r2SCAN gives a (10-11)-oriented surface of tantalum gold sulfide Ta$_{14}$AuS$_2$ (space group R-3) (top layer Ta, then Ta and S) a work function φ of 4.18 eV. PBEsol gives a (001) film of MoPt2 (about 12 Å thick, with Pd for the outermost Pt) a work function φ of 5.19 eV. HSE06 predicts that the (100) surface of Nb2Rh5Pt5 (space group C2/m) (10.4 Å film) has a work function φ of 4.52 eV. AM05 gives the (100) surface of TaRuRhGa (space group I-4m2) (8.2 Å film) a work function φ of 4.29 eV. r2SCAN gives a (011)-oriented surface of copper chromium hafnium sulfide CuCrHfS$_4$ (space group Imma) (top layer half a plane of Cr, then Cu) a work function φ of 4.95 eV. r2SCAN predicts that a (110)-oriented surface of Co-Pt compound CoPt$_8$ (space group I4/mmm) (top layer 3 Pt, then CoPt$_2$) has a work function φ of 5.62 eV. r2SCAN predicts that a (101)-oriented surface of Dy-Zn compound DyZn$_2$ (space group Imma) (top layer 2 Zn, then Dy) has a work function φ of 4.50 eV. r2SCAN predicts that the (111) surface of Cu3Sn (space group Pm-3m) (ending in Cu3Sn over Cu3Sn) has a work function φ of 4.62 eV. vdW-DF predicts that the (101) surface of MoSi2-type Au2Al (space group I4/mmm) (15.6 Å film) has a work function φ of 4.59 eV. r²SCAN+rVV10 predicts that a (31-1)-oriented surface of Ti-Ta-Mo compound TiTaMo (space group C2/m) has a work function φ of 3.81 eV. r²SCAN+rVV10 gives the (2-10) surface of Cu13Si2 (space group P-1) a work function φ of 4.97 eV. r2SCAN gives the ordered Hf$_{0.5}$Zr$_{0.5}$Au$_2$(210) surface (space group P4/mmm) a work function φ of 4.38 eV. r2SCAN gives the (10-10) surface of YMn6Ge6 (space group P6/mmm) (ending in 2 Ge over 4 Mn) a work function φ of 4.58 eV. r2SCAN predicts that a (001)-oriented surface of tantalum arsenide TaAs (space group I4$_1$md) (top layer As, then Ta) has a work function φ of 5.43 eV. r2SCAN predicts that the (120) surface of Mo2O5 (space group I-4) has a work function φ of 4.70 eV. PBEsol gives a (001)-oriented surface of Ti-V-W compound TiV$_5$W$_6$ (space group Immm) (13.0 Å thick film) a work function φ of 4.93 eV. PBEsol predicts that the (001) surface of Ba3Au4Cu2 (space group C2/m) (8.7 Å film) has a work function φ of 2.97 eV. r2SCAN gives a (100)-oriented surface of lanthanum tin oxide La$_5$Sn$_2$O$_{12}$ (space group C2/m) (top layer half a plane of O, then 2 O and 2 La) a work function φ of 4.63 eV. r2SCAN gives a (001)-oriented surface of strontium palladium silver germanide SrPdAgGe$_2$ (space group I-4m2) (top layer Sr, then Ge) a work function φ of 2.41 eV. r2SCAN gives a (111)-oriented surface of nickel aluminum germanide Ni$_6$AlGe (space group P4/mmm) a work function φ of 4.59 eV. r2SCAN predicts that a (11-20)-oriented surface of Hf-Rh-Ga compound HfRhGa (space group P-62m) (top layer half a plane of Ga, then 2 Ga) has a work function φ of 4.34 eV. r2SCAN predicts that a (0001)-oriented surface of Y-Sc-Al compound Y$_3$ScAl$_8$ (space group R3m) (top layer Y, then Al, Y, 3 Al and Sc) has a work function φ of 3.24 eV. r2SCAN gives the (101) surface of BaPtGa3 (space group I4mm) (ending in Ga over Ga and Pt) a work function φ of 4.35 eV. LDA predicts that a (110)-oriented surface of Ta-Ru compound Ta$_2$Ru (space group P4/mmm) (4.5 Å thick film) has a work function φ of 4.67 eV. PBEsol predicts that a slab model of the (111) surface of chromium platinum boride Cr$_2$Pt$_6$B (slab thickness of about 14 Å, indexed in the ordered cell, Cr atoms nearest the surface replaced with V) has a work function φ of 5.49 eV. r2SCAN predicts that a (101)-oriented surface of Sc-Au compound ScAu$_4$ (space group I4/m) (top layer Au, then Au and Sc) has a work function φ of 4.81 eV. r2SCAN predicts that a (103)-oriented surface of Ti-Fe-Co compound TiFeCo (space group Imma) has a work function φ of 4.32 eV. r2SCAN predicts that a (001)-oriented surface of terbium yttrium gold arsenide TbY$_2$Au$_2$As$_4$ (space group C2/m) has a work function φ of 5.27 eV. r²SCAN+D4 gives a 2D form of indium oxide In$_2$O (bilayer, 0° twist, In atop O) a work function φ of 4.26 eV. PBEsol predicts that a (10-10)-oriented surface of scandium vanadium boride ScV$_2$B$_6$ (space group P6/mmm) (4.5 Å thick film) has a work function φ of 5.32 eV. r2SCAN gives the (100) surface of MnFeCo2 (space group P4/mmm) (ending in MnFe over 2 Co) a work function φ of 3.68 eV. HSE06 gives a (001)-oriented surface of Cr-Ru compound CrRu$_3$ (space group Pmmn) (4.6 Å thick film) a work function φ of 4.86 eV.